formula & space group & system & theory & average volume per atom [Å³ per atom] \\
\hline
Hf$_3$ZrPd$_4$Ge$_4$ & Pm & +1% biaxial strain parallel to (001) & HSE06 & 17.1 \\